Calculated properties

* Fe2SnBr6Cl2 (P-3): r²SCAN+U+rVV10 Br quadrupolar coupling constant CQ (absolute value) 173 MHz, highest-frequency Br NQR line 92.8 MHz, EFG Vzz (Cl) 9.57 ×10²¹ V/m², asymmetry parameter η of the Cl EFG tensor 0.00, Cl quadrupolar coupling constant CQ (absolute value) 18.9 MHz, highest-frequency Cl NQR line 9.45 MHz
* Nb8O3(PO4)(P2O7)7 (P1): r²SCAN shifted to the HSE06 gap calculated E_onset − Eg 0.09 eV, threshold energy for direct absorption of 10 per micrometer 1.48 eV, absorption coefficient at 589 nm from direct transitions 0.26 per μm, ideal solar cell efficiency for a 0.5 μm thick absorber with direct absorption only 20.0 %
* NiTeSe5 (P1): r²SCAN+rVV10 theoretical density 6.08 g/cm3, E_hull (compound itself excluded from the hull) 119 meV/atom, E_coh 3.02 eV atom⁻¹, Fermi-level density of states 0.37 per eV per atom
* ZnSnAs2(110) (I-42d) on CdSnP2(110) (I-42d): r²SCAN+rVV10 work of separation (WoS) 1.64 J m-2, closest atomic contact across the interface 2.37 Å, interfacial dipole -0.04 eV
* La6BiAs2Te3 (C2/m): r²SCAN+rVV10 partial DOS of La 5d states at EF per eV and La atom 0.63, partial DOS of La 4f states at EF per eV and La atom 0.097, partial DOS of Bi 6s states at EF per eV and Bi atom 0.003, partial DOS of Bi 6p states at EF per eV and Bi atom 0.099, partial DOS of As 4s states at EF per eV and As atom 0.002, partial DOS of As 4p states at EF per eV and As atom 0.047
* Cu29Be3Ge4 (P31m): r2SCAN mean atomic volume 11.6 Å^3/atom
* Sr2Ca2SbAsO(100) surface (I4mm), terminated by Sr2Ca2SbAsO over Sr2Ca2SbAsO, from the bulk band edges: HSE06 surface ionization potential (IP) 3.77 eV
* TlHgRhI6 (P312): HSE06 formation enthalpy -0.53 eV atom⁻¹